Rh3Bi2S2 (space group No. 166) by r²SCAN -> partial DOS of Rh 4d states at EF per eV and Rh atom 0.71, partial DOS of Bi 6s states at EF per eV and Bi atom 0.071, partial DOS of Bi 6p states at EF per eV and Bi atom 0.20, partial DOS of S 3p states at EF per eV and S atom 0.20